Computed values

a-Al–O (40 at.% Al and 60 at.% O), interstitial hydrogen atom, avg. over sites by HSE06 (remark: this method failed its lab check; a learned potential made the glass) => U_eff = E(q+1) + E(q−1) − 2E(q) at q = 0 -3.26 eV
a-Hf–O (33.3 at.% Hf and 66.7 at.% O), interstitial chlorine atom, avg. over sites by HSE06 (remark: this method failed its lab check; a learned potential made the glass) => U_eff = E(q+1) + E(q−1) − 2E(q) at q = 0 -0.91 eV